* stannite Ag₂CdGeSe₄: r2SCAN mean atomic volume 26.4 Å^3/atom
* monoclinic magnesium oxalate [#14], Li atom occupying a Mg lattice site, 1 out of 4: r2SCAN total spin moment ms of the cell 1 μ_B, largest single-site spin moment (m_max) 0.123 μ_B
* orthorhombic Cs₂LiNd(BO₃)₂ [#57], at a temperature of 300 K: r2SCAN ω at 50% κph accumulation 38 1/cm, ω at 90% κph accumulation 245 1/cm
* trigonal YScInN₃ [#156], -0.75% (101̄0) biaxial strain: PBEsol lowest Γ-point phonon frequency excluding acoustic modes (imaginary reported as negative) 106.1 1/cm, average κL at room temperature 9.641 W/m-K, phonon thermal conductivity κph in the plane normal to c at room temperature 10.91 W/m-K, lattice contribution to the c-axis thermal conductivity at room temperature 7.109 W/m-K, average κL at room temperature (isotopically pure) 9.647 W/m-K
* Ba2AuIn4Ga3 [P-4m2]: r2SCAN energy width ΔE of the hyperbolic window 0.00 eV, ⟨ε2^inter⟩ (800–2500 nm) 29
* monoclinic Ba₂MgPt₂In₃ [#8]: r2SCAN G 24.1 GPa, E 61.6 GPa, Poisson ratio 0.28, volumetric mass density 8.01 g cm⁻³, modulus of hydrostatic compression 41.5 GPa, universal anisotropy index A^U 1.0
* tetragonal VNi₂Ga₃ [#123]: PET-OMat-S (machine-learned potential) highest zone-center phonon frequency of the computed cell 282.6 1/cm
* trigonal Ti₂TaV₃C₄ [#164], external pressure of 4 GPa: HSE06 electronic DOS in a window of about ±0.2 eV centered on the Fermi energy 0.312 states/eV per atom, spin polarization ratio near the Fermi energy 15.95 %, largest single-site spin moment (m_max) 0.985 μ_B